With RPBE, we obtain for huebnerite manganese tungstate (remark: in its own antiferromagnetic order) a magnetic moment per atom of 0.00 μB/atom.
With r2SCAN+rVV10 shifted to the HSE06 gap, we obtain for CmSeI (Pmmn) a zero-frequency electronic refractive index of 2.34, an electronic part of the relative permittivity (εel) of 5.46, an optical constant n at 589 nm of 2.50, a birefringence Δn at long wavelengths of 0.121, an optical birefringence at 589 nm of 0.184 and an Abbe's number of 9.9.
With r2SCAN shifted to the HSE06 gap, we obtain for BaB2TeO6 (R-3) a RI at 589 nm (polarization ⊥ c) of 2.09 and a n (E ∥ c, λ = 589 nm) of 1.94.
Calculations on MgAs2O6 (P-31m) with hybrid DFT (HSE06) yield a computed energy gap of 5.47 eV.
With DFT (r2SCAN), we obtain for CaAl4O7 (C2/c) a fixed-lattice dE_VBM/dT at 300 K of 0.72 meV/K, a zero-point shift ΔE_VBM without lattice expansion of 494 meV and a VB edge energy shift ΔEv at 300 K excluding lattice expansion of 617 meV.
Calculations on the barium yttrium iron oxide Ba2YFeO6 (Fm-3m) with r2SCAN+U yield an E above hull of 13 meV per atom and a theoretical density of 6.21 g/cc.
With r2SCAN+rVV10, we obtain for the copper palladium telluride Cu2PdTe6 (P-31m) a monolayer strain on release from the crystal of -6.6 %, a layer-to-layer distance in the crystal of 5.13 angstrom and a minimum interlayer atom–atom distance of 3.29 angstrom.
Calculations on LuSbO4 (I41/a) with vdW-DF2 (remark: doubtful: the cell is unstable against strain in DFT) yield a C44 of 32.79 GPa, a polycrystalline Poisson's ratio ν (Hill average) of 0.348, an isotropic aggregate VP of 4.975 km/s, a polycrystalline shear wave velocity of 2.403 km/s and an elastic Debye temperature θD of 340.5 K.
Calculations on Hf3Bi (P42/n) with r2SCAN, with independent particles yield a k (film, λ = 193 nm) of 2.29, a refractive index n of the film at 193 nm of 2.01 and a thickness for OD 3 at 193 nm of 46 nm.
With DFT (r2SCAN), we obtain for Be2SnGeAs4 (I-4) (at 300 K) a single-grain lattice thermal conductivity κl (a axis, 100 nm grain) of 10 W/m·K, an intragrain lattice thermal conductivity along b for a grain size of 100 nm of 10 W/m·K and a c-axis κph within one 100 nm crystallite of 8.3 W/m·K.
With DFT (r2SCAN), we obtain for trigonal potassium lithium sulfate a maximum Pockels coefficient r_max of 1.35 pm/V, a largest product of the cubed refractive index and the Pockels coefficient of 4.38 pm/V and a maximum electro-optic figure of merit n³r/ε (ε along the field) of 0.84 pm/V.
With DFT (r2SCAN), we obtain for Co2B (dicobalt boride) (I4/mcm) a ρλ along the worst axis of 16.0 ×10⁻¹⁶ Ω m² and a charge-current spin polarization Pj of 51 %.
With r2SCAN + spin-orbit coupling, we obtain for free holes in Ag2B2SeS3 (C2) a Seebeck coefficient at 600 K and a carrier concentration of 1e+18 cm⁻³ of 710 uV/K, a Seebeck coefficient at 600 K and a carrier concentration of 1e+19 cm⁻³ of 513 uV/K, a Seebeck coefficient at 600 K and a carrier concentration of 1e+20 cm⁻³ of 326 uV/K and a Seebeck coefficient at 600 K and a carrier concentration of 1e+21 cm⁻³ of 166 uV/K.
With DFT (r2SCAN), we obtain for the (001) surface of lanthanum palladium germanide LaPdGe2 (Cmcm) (top layer LaPdGe2, then LaPdGe2) a workfunction of 3.78 eV.
With DFT (r2SCAN), we obtain for the niobium manganese iron boride Nb2MnFe5B2 (P4/mbm) an average volume per atom of 11.1 Å³ per atom.
With DFT-PBEsol, we obtain for Pd4Cu5 intermetallic (Immm) an average volume per atom of 12.9 Å³ per atom.
Calculations on C14H14N4O4 (P-1) (at 1 GPa) with RS-DDH yield a computed direct gap Eg,dir of 4.414 eV.
In the lab, Si3N4 (amorphous) shows a band gap of 5.0 eV (stoichiometric). With DFT (r2SCAN), we obtain for willemite-II silicon nitride a computed energy gap of 4.74 eV.
Calculations on interstitial Ge in In2GeSe (I-42d) (in the growth that favours it most) with r2SCAN+rVV10 with HSE06 band edges (remark: further charges may be stable) yield an E_form (EF at midgap) of 1.53 eV.
With DFT (r2SCAN), we obtain for Hg-1223 (Hg-1223) (at 600 K) a third-order force as a percentage of the second-order force for classical thermal displacements of 29, a four-phonon share of heat-carrying phonon scattering in per cent of 17 and a coherence contribution to lattice thermal conductivity in percent of 22.
Calculations on AlGeI (Cmcm) with r2SCAN+rVV10 shifted to the HSE06 gap yield a zero-frequency electronic refractive index of 2.73, an electronic part of the relative permittivity (εel) of 7.44, an optical constant n at 589 nm of 3.10, a birefringence Δn at long wavelengths of 0.105, an optical birefringence at 589 nm of 0.396 and a photon energy hν at the 1 per micron onset of direct absorption of 2.17 eV.
With DFT (r2SCAN), we obtain for the (001) surface of orthorhombic distrontium germanide (top layer Sr, then Ge) a specific surface energy of 0.57 J m-2.
Calculations on Ag2Au3Ga intermetallic (C2/c) with DFT (r2SCAN) yield an orbital-resolved DOS at EF for Ag 4d (eV⁻¹ per Ag atom) of 0.050, an orbital-resolved DOS at EF for Au 5d (eV⁻¹ per Au atom) of 0.084, an orbital-resolved DOS at EF for Ga 4s (eV⁻¹ per Ga atom) of 0.12 and an orbital-resolved DOS at EF for Ga 4p (eV⁻¹ per Ga atom) of 0.48.
Calculations on CaAt2 (calcium astatide) (P-3m1) (+3% biaxial strain in the (0001) plane, other dimensions held) with DFT-PBEsol yield a conduction-band effective mass of 0.22 m_0.